Computed values

| Compound | Space group | System | Theory | Result |
|---|---|---|---|---|
| WFePd4 | P4/mmm | - | r2SCAN | theoretical bandgap energy 0.00 eV |
| Cr2W2V5 | No. 2 | - | r2SCAN | elastic constant C11 282 GPa; elastic constant C12 123 GPa; elastic constant C13 164 GPa; elastic constant C22 252 GPa; elastic constant C23 93.5 GPa; elastic constant C33 258 GPa |
| barium metatantalate (BaTa2O6) | No. 55 | neutral oxygen monovacancy, Wyckoff site 4h, x = 0.2, y = 0.54, z = 0.5, oxygen-rich growth | r2SCAN | energy of formation with atoms fixed at their unrelaxed positions 6.21 eV; change in total magnetization 0.0 μB |
| Mg2ScTa3N6 | C2/m | - | r2SCAN | 3d-projected electron count per Sc site in the occupied bands 1.6; Sc 3d-band center vs. E_F (occupied states) -4.31 eV; 5d-projected electron count per Ta site in the occupied bands 3.1; Ta 5d-band center vs. E_F (occupied states) -4.70 eV; 2p-projected electron count per N site in the occupied bands 4.4; N 2p-band center vs. E_F (occupied states) -5.22 eV |